First-principles data

| Crystal | Symmetry | Method | Result |
|---|---|---|---|
| SrCo3(CO3)4 | R3 | r2SCAN+U | electron mass m* in the basal (ab) plane 28 m_0; electron effective mass me* along the c direction 32 m_0 |
| rhombohedral FrBrCl2 | R-3m | r2SCAN+rVV10 | electron mass m* in the basal (ab) plane 9.5 m_0; electron effective mass me* along the c direction 0.36 m_0 |
| tachyhydrite (CaMg2Cl6·12H2O) | - | r2SCAN+rVV10 | electron mass m* in the basal (ab) plane 0.46 m_0; electron effective mass me* along the c direction 0.48 m_0 |
| CsHP2O6 | P-1 | DFT (r2SCAN) | electron effective mass along a direction 23° from [011] 0.52 m_0; conduction-band effective mass 26° off the bc-plane normal 0.53 m_0; electron effective mass along a direction 11° from [11−1] 0.55 m_0 |
| tetragonal AlSr2BaO4F | I4/mcm | DFT (r2SCAN) | electron mass m* in the basal (ab) plane 1.4 m_0; electron effective mass me* along the c direction 0.75 m_0 |
| monoclinic C4H12ORe | C2/c | r2SCAN+rVV10 | conduction-band effective mass at 5° from the normal to the (001) plane 40 m_0 |
| Rb3Ac3NpSe8 | R-3m | r2SCAN+rVV10 | electron mass m* in the basal (ab) plane 3.6 m_0 |
| orthorhombic AuRbPo | Pmma | r2SCAN+rVV10 | a-axis electron effective mass 0.16 m_0; electron effective mass me* along the c direction 0.56 m_0; b-axis electron effective mass 0.78 m_0 |